monoclinic LiCrP2Se6 in C2 was studied in r2SCAN+rVV10, where its volume per atom equals 22.7 Å^3/atom. Within DFT-HSE06, orthorhombic yttrium manganese silicide YMn2Si2 in Fmmm is found to have a magnetic moment of 1.57 μB/atom. Within DFT-r2SCAN, Zr4AgAu in P4/mmm is found to have a bulk modulus B of 117 GPa. Within r2SCAN+rVV10, orthorhombic PuI2Br in Immm is found to have a me* of 6.00 mₑ.